Computed values

DFT (r2SCAN) run on Hf4MnPd (P4/mmm) finished: wavelength of the reflectance dip = 450 nm, dip reflectivity R_dip = 48 %
r²SCAN+rVV10 and r²SCAN run on HfGeS3 (Pnma, orthorhombic) finished: conduction-band Fröhlich electron–phonon coupling constant = 1.55, polaron binding energy E_pol (electron) = 47 meV, polaron-renormalized electron effective mass = 1.0 m₀, αh = 1.57, h⁺ polaron binding energy = 49 meV, m* (hole polaron) = 1.3 m₀